Calculated properties

Sc4Rh5Cu in P4/mmm, no. 123; r2SCAN; unit cell volume: 157.1 Å³; number of formula units Z: 1
ordered Hf0.3Ti0.7O2 in P2/c, no. 13; HSEsol; volume of the conventional unit cell (60 atoms): 609.6 Å³
MnTi2O6 in Pnnm; r2SCAN; unit-cell volume: 180.4 Å³; number of formula units Z: 2
AuSe in C2/m; r2SCAN-L; conventional cell volume (Z = 4): 204.9 Å³
Zr2Pt3S5Se5 in P3m1, no. 156; r2SCAN+D3(BJ); volume of the conventional unit cell: 325.1 Å³; number of formula units Z: 1; volume per atom: 21.67 Å³
V3C in Cmcm; r2SCAN; unit cell volume (Z = 4): 171.5 Å³; volume per atom: 10.72 Å³
chalcopyrite AgInSe2 in I-42d; OFR2; cell volume (16 atoms): 438.7 Å³; volume per atom: 27.42 Å³
InGaO3 in Cmc2_1, no. 36; r2SCAN+D3(BJ); cell volume V (20 atoms): 246.4 Å³; volume per atom: 12.32 Å³
TiCu2Al4 in R-3m, no. 166; r2SCAN; conventional cell volume (hexagonal axes): 313.1 Å³; number of atoms in the cell: 21
PdAg5 in Cmmm, no. 65; EAM (force field); unit cell volume: 199.4 Å³; number of formula units Z: 2
GeSO4 in Pnma; HSE06; unit-cell volume (Z = 4): 409.0 Å³; volume per atom: 17.04 Å³
ordered CdSe0.5Te0.5 in Ima2, no. 46; PET-MAD-S 1.6+D3(BJ) (machine-learned potential); unit-cell volume (32 atoms): 1005 Å³; volume per atom: 31.42 Å³
wurtzite beryllium selenide; r2SCAN+rVV10; conventional cell volume: 68.59 Å³; number of atoms in the cell: 4
15R-carborundum; PET-OMat-S (machine-learned potential); unit-cell volume (hexagonal axes): 314.6 Å³; number of formula units Z: 15
AlB5N3Sb3 in Amm2; rev-vdW-DF2; volume of the unit cell: 359.3 Å³; number of atoms in the cell: 24
Mg14TiCu in P-6m2; r2SCAN; unit cell volume (16 atoms): 338.4 Å³